La2HfN2S2 (I4/mmm) / HSE06 + SOC / undoped conductivity over relaxation time (900 K) 0.00028 ×10¹⁸ per Ω m s
AgBiIn4S8 (R3m) / HSE06 + SOC / undoped conductivity over relaxation time (a, 600 K) 0.015 ×10¹⁸ per Ω m s / undoped conductivity over relaxation time (a, 900 K) 0.20 ×10¹⁸ per Ω m s / undoped conductivity over relaxation time (c, 600 K) 0.019 ×10¹⁸ per Ω m s / undoped conductivity over relaxation time (c, 900 K) 0.26 ×10¹⁸ per Ω m s
HoBi2O4Cl (P4/mmm) / r²SCAN + SOC / undoped conductivity over relaxation time (a, 900 K) 0.00020 ×10¹⁸ per Ω m s / undoped conductivity over relaxation time (c, 900 K) 0.00012 ×10¹⁸ per Ω m s
SmAuSn (P63mc) / HSE06 / undoped conductivity over relaxation time (300 K) 47 ×10¹⁸ per Ω m s / undoped conductivity over relaxation time (600 K) 50 ×10¹⁸ per Ω m s / undoped conductivity over relaxation time (900 K) 54 ×10¹⁸ per Ω m s
Ba2GeSe4 (P21/m) / r²SCAN + SOC / undoped conductivity over relaxation time (best conducting, 900 K) 0.00022 ×10¹⁸ per Ω m s / undoped conductivity over relaxation time (second, 900 K) 4.4e-05 ×10¹⁸ per Ω m s / undoped conductivity over relaxation time (third, 900 K) 1.8e-05 ×10¹⁸ per Ω m s
MoP2 (Cmc21) / r²SCAN + SOC (remark: The undoped crystal's own electrons and holes change the coefficient by 10 μV/K or more up to 10²¹ per cm³ at 300 K, up to 10²¹ at 600 K and up to 10²¹ at 900 K, and the second set's often at heavier doping and lower temperature too. Those values, of which some even have their sign reversed, hang on the overlap, and on giving electrons and holes the same relaxation time. r2SCAN can close a real gap. HSE06 gives these bands no gap) / undoped conductivity over relaxation time (c, 300 K) 120 ×10¹⁸ per Ω m s / undoped conductivity over relaxation time (c, 600 K) 120 ×10¹⁸ per Ω m s / undoped conductivity over relaxation time (c, 900 K) 120 ×10¹⁸ per Ω m s
Bi3O2S3 (I4/mmm) / HSE06 + SOC / undoped conductivity over relaxation time (a, 300 K) 0.0094 ×10¹⁸ per Ω m s / undoped conductivity over relaxation time (a, 600 K) 0.69 ×10¹⁸ per Ω m s / undoped conductivity over relaxation time (a, 900 K) 3.5 ×10¹⁸ per Ω m s
arsenolamprite (As) / HSE06 + SOC / undoped conductivity over relaxation time (a, 300 K) 0.0014 ×10¹⁸ per Ω m s / undoped conductivity over relaxation time (a, 600 K) 0.060 ×10¹⁸ per Ω m s / undoped conductivity over relaxation time (a, 900 K) 0.34 ×10¹⁸ per Ω m s / undoped conductivity over relaxation time (b, 300 K) 0.0082 ×10¹⁸ per Ω m s / undoped conductivity over relaxation time (b, 600 K) 0.35 ×10¹⁸ per Ω m s / undoped conductivity over relaxation time (b, 900 K) 1.6 ×10¹⁸ per Ω m s
ordered AgGe0.5Si0.5Te2 (Fmm2) / HSE06 + SOC / undoped conductivity over relaxation time (c, 300 K) 0.00024 ×10¹⁸ per Ω m s / undoped conductivity over relaxation time (c, 600 K) 0.036 ×10¹⁸ per Ω m s / undoped conductivity over relaxation time (c, 900 K) 0.24 ×10¹⁸ per Ω m s
ordered ZnSn0.5Ge0.5P2 (I-4) / HSE06 + SOC / undoped conductivity over relaxation time (a, 900 K) 0.00011 ×10¹⁸ per Ω m s / undoped conductivity over relaxation time (c, 900 K) 0.00010 ×10¹⁸ per Ω m s
CaZnSn (P63/mmc) / HSE06 + SOC / undoped conductivity over relaxation time (300 K) 36 ×10¹⁸ per Ω m s / undoped conductivity over relaxation time (600 K) 39 ×10¹⁸ per Ω m s / undoped conductivity over relaxation time (900 K) 43 ×10¹⁸ per Ω m s
trirutile-type Bi2MgO6 / r²SCAN + SOC (remark: The undoped crystal's own electrons and holes change the coefficient by 10 μV/K or more up to 10¹⁹ per cm³ at 300 K, up to 10²⁰ at 600 K and up to 10²⁰ at 900 K, and the second set's often at heavier doping and lower temperature too. Those values, of which some even have their sign reversed, hang on the gap, and on giving electrons and holes the same relaxation time. r2SCAN usually makes a gap too narrow. HSE06 gives these bands a gap of 1.09 eV) / undoped conductivity over relaxation time (300 K) 0.099 ×10¹⁸ per Ω m s / undoped conductivity over relaxation time (600 K) 0.95 ×10¹⁸ per Ω m s / undoped conductivity over relaxation time (900 K) 2.5 ×10¹⁸ per Ω m s
K2U2O7 (P21/c) / r²SCAN + SOC / undoped conductivity over relaxation time (best conducting, 900 K) 0.00074 ×10¹⁸ per Ω m s / undoped conductivity over relaxation time (second, 900 K) 0.00065 ×10¹⁸ per Ω m s / undoped conductivity over relaxation time (third, 900 K) 0.00024 ×10¹⁸ per Ω m s
ScSb3S6 (P21/m) / HSE06 + SOC / undoped conductivity over relaxation time (900 K) 0.0014 ×10¹⁸ per Ω m s
ordered GaSb0.75As0.25 (I-42m) / HSE06 + SOC / undoped conductivity over relaxation time (600 K) 0.0030 ×10¹⁸ per Ω m s / undoped conductivity over relaxation time (900 K) 0.064 ×10¹⁸ per Ω m s
monoclinic NaSbS2 (C2/c) / HSE06 + SOC / undoped conductivity over relaxation time (best conducting, 900 K) 0.00094 ×10¹⁸ per Ω m s / undoped conductivity over relaxation time (second, 900 K) 0.00077 ×10¹⁸ per Ω m s / undoped conductivity over relaxation time (third, 900 K) 0.00017 ×10¹⁸ per Ω m s